| Formula | Symmetry | Theory | Volume [Å³ per atom] |
|---|---|---|---|
| NiBrCl | R3m, rhombohedral | DFT (PBE) | 25 |
| BiScNb2O8 | C2, monoclinic | r2SCAN meta-GGA | 12 |